DFT results

According to OFR2, CsKNaUCl6 (F-43m) (remark: doubtful: the cell and its end members may not have kept one structure) has an energy of mixing from Cs2NaUCl6 and K2NaUCl6 in the Fm-3m structure of 0.591 meV/atom.